Computed values

crystal & symmetry & method & remark & total magnetic moment per formula unit [μB] \\
\hline
GdZrO4 & P2_1/c & DFT (r2SCAN) & the magnetic order is undecided & 0.00 \\
CsCl-type cobalt monosilicide & Pm-3m & DFT (PBEsol) & - & 0.41 \\
BeGa2Se4 & I-4 & r2SCAN+rVV10 & - & 0.00 \\
NaLiSnS2 & P4/nmm & HSEsol & - & 0.00 \\
VFe2B2 & Pmm2 & DFT (r2SCAN) & the magnetic order is undecided & 0.00 \\
Mn2Al3 & P4_132 & DFT (r2SCAN) & - & 0.00 \\
SrSm4S5F5 & I4/mmm & DFT (r2SCAN) & 4f moments left out & 0.00 \\
K9Hg5TlTe5 & P4_2/m & r2SCAN+rVV10 & - & 0.00 \\